First-principles data

rhombohedral RbTbTe₂ in No. 166 | DFT (PBE) | conventional cell volume (hexagonal axes, 12 atoms): 458.5 Å³